Simulation summary

C16H38N4O4 [P-1, triclinic] | r2SCAN+rVV10 | d_NN(H–O): 0.98 angstrom | d_NN(H–N): 1.01 angstrom | d_NN(C–H): 1.09 angstrom | d_NN(C–O): 1.27 angstrom
RhSn2(101) [I4/mcm, tetragonal], terminated by Sn over Rh | r2SCAN | surface energy per unit area: 0.83 J/m²
MgSc2In [Pmmm], (110) surface, 7.7 Å film | r2SCAN+SOC | D(E) averaged from about 0.2 eV below to about 0.2 eV above E_F: 1.197 states/eV per atom
Ti2Cu2Au [P4/mbm, tetragonal] | r2SCAN | DOS at the Fermi level: 0.96 per eV per atom